Computed values

KGaP2S7 [#5] by DFT (r2SCAN) => electron effective mass 2.40 electron masses
ScAlO3 [#194] by DFT-PBEsol => electron effective mass 0.74 electron masses
Mg2CuGaS4 [#121] by BEEF-vdW => electron effective mass 0.23 electron masses
Mg3MnH7 [#194] by DFT (r2SCAN) => electron effective mass 1.30 electron masses